compound, space group, system, functional, result
MgZnSiO4, Pnma, (110) surface plane, DFT-r2SCAN, surface energy 1.37 J m⁻²
Ca2InRhO6, P21/c, -, DFT-r2SCAN, electric field gradient Vzz at Ca -2.92 ×10²¹ V/m²; EFG asymmetry (Ca) 0.61; abs(CQ) for Ca 2.88 MHz; Ca NQR frequency ν_NQR (highest line) 0.592 MHz; electric field gradient Vzz at In 6.05 ×10²¹ V/m²; EFG asymmetry (In) 0.78
TaRu3, R-3m, -, DFT-r2SCAN, elastic modulus c11 443 GPa; elastic modulus c12 254 GPa; elastic modulus c13 188 GPa; elastic modulus c33 531 GPa; elastic modulus c44 113 GPa; elastic modulus c14 -12.8 GPa
CsNa2BiCl6, R3, -, r2SCAN shifted to the HSE06 gap with spin–orbit coupling, direct absorption onset at α = 1 μm⁻¹ 3.96 eV; computed excess of the optical onset over the energy gap 0.03 eV; direct absorption onset at α = 10 μm⁻¹ 3.96 eV; direct optical absorption coefficient α at λ = 589 nm 0.00 per μm; theoretical maximum power conversion efficiency of a 0.5 μm thick solar cell from direct absorption 0.0 %